DFT results

Cs2RbInCl4 in P2/m, No. 10 by r2SCAN+rVV10 -> me*[010] 0.48 m_0, effective mass of electrons at an angle of 4° to [101] 0.58 m_0, effective mass of electrons at an angle of 4° to [10−1] 2.8 m_0
Ba3Ho2Cu2PtO10 in C2/m, No. 12 by DFT (r2SCAN) -> electron mass parallel to the a-axis 16 m_0, me*[010] 18 m_0
Na4CuAuAs2 in C2/m, No. 12 by DFT (r2SCAN) -> electron effective mass at 7° from the c axis 0.10 m_0, me*[010] 0.79 m_0, mn* at 7° to the bc-plane normal 0.93 m_0
Ca2InRuO6 in P21/c, No. 14 by DFT (r2SCAN) -> electron effective mass me* at 14° from the (001) normal 1.6 m_0, conduction-band effective mass at 14° from the a axis 2.0 m_0, me*[010] 2.1 m_0
BiGaO3 in R3c, No. 161 by DFT (r2SCAN) -> me* (∥ ab) 0.61 m_0, c-axis electron effective mass 0.48 m_0
Ba2As3O6Br in P21/m, No. 11 by DFT (r2SCAN) -> me*[010] 1.1 m_0, effective mass of electrons at an angle of 18° to [10−1] 2.4 m_0, [101]-direction electron mass 2.7 m_0
CsNaTlAs in Imm2, No. 44 by r2SCAN+rVV10 -> electron mass parallel to the a-axis 0.40 m_0, me*[010] 0.76 m_0
TaVO4 in Cmmm by r2SCAN+U -> me*[010] 0.53 m_0, c-axis electron effective mass 0.63 m_0, electron mass parallel to the a-axis 8.6 m_0
Cs2CuBrCl6 in I4/mmm by r2SCAN+rVV10 -> me* (∥ ab) 0.27 m_0
C12H10Br2CdN4S4 in P21212 by r2SCAN+rVV10 -> c-axis electron effective mass 2.8 m_0, me*[010] 4.4 m_0, electron mass parallel to the a-axis 7.9 m_0
Ba3RuO6 in P21/c, No. 14 by DFT (r2SCAN) -> c-axis electron effective mass 2.9 m_0, me*[010] 6.2 m_0
CoVO3 in P-1 by r2SCAN+U -> effective mass of electrons at an angle of 13° to the crystallographic b axis 5.0 m_0, effective mass of electrons at an angle of 18° to [10−1] 12 m_0, effective mass of electrons at an angle of 20° to [1−11] 28 m_0
Ca2(HF)2(AsF6)(HF2)2F in P4322 by DFT (r2SCAN) -> me* (∥ ab) 1.4 m_0, c-axis electron effective mass 1.4 m_0
Lu6WO12 in R-3, No. 148 by DFT (r2SCAN) -> me* (∥ ab) 10 m_0, c-axis electron effective mass 3.5 m_0
tin(II) carbonate (SnCO3) in Pnma, No. 62 by r2SCAN+rVV10 -> me*[010] 0.90 m_0, electron mass parallel to the a-axis 2.3 m_0, c-axis electron effective mass 2.6 m_0
Tl2Hg(SeO3)2 in R-3m, No. 166 by DFT (r2SCAN) -> me* (∥ ab) 0.53 m_0, c-axis electron effective mass 5.5 m_0
C14H14N2S3 in P-1, No. 2 by r2SCAN+rVV10 -> effective mass of electrons at an angle of 3° to [1−10] 0.68 m_0, effective mass of electrons at an angle of 12° to [11−1] 8.2 m_0, effective mass of electrons at an angle of 11° to [101] 14 m_0
RbTaOI4 in C2, No. 5 by r2SCAN+rVV10 -> electron effective mass at 10° from the c axis 0.71 m_0, me*[010] 4.0 m_0, mn* at 10° to the bc-plane normal 4.9 m_0
Rb2Cu2PdBr6 in C2/m by r2SCAN+rVV10 -> me*[010] 1.0 m_0, c-axis electron effective mass 3.2 m_0
MgCd2Se2S in Cmc21, No. 36 by r2SCAN+rVV10 -> c-axis electron effective mass 0.18 m_0, electron mass parallel to the a-axis 0.18 m_0, me*[010] 0.19 m_0
PaHfMoO6 in P-31c, No. 163 by r2SCAN+U -> me* (∥ ab) 22 m_0, c-axis electron effective mass 33 m_0
orthorhombic SiP2 in Pbam by r2SCAN+rVV10 -> c-axis electron effective mass 0.14 m_0, me*[010] 1.4 m_0, electron mass parallel to the a-axis 1.8 m_0
K2NpF6 in Immm, No. 71 by DFT (r2SCAN) -> electron mass parallel to the a-axis 24 m_0
C9H14N2O7 in P21, No. 4 by r2SCAN+rVV10 -> electron mass parallel to the a-axis 1.8 m_0, me*[010] 7.8 m_0